LuGaSe2 [Pm]
functional: DFT (r2SCAN)
m_h* (harmonic average over directions): 0.128 m_e